Simulation summary

| crystal | functional | intergranular segregation free energy [eV] | lowest site segregation energy ΔE_seg [eV] | ΔV per solute atom [Å³] |
|---|---|---|---|---|
| Y solute in Cu at 900 K | r²SCAN | -1.37 | -1.65 | 16.6 |
| Ba in Cu at 800 K | r²SCAN | -2.24 | -2.83 | 25.4 |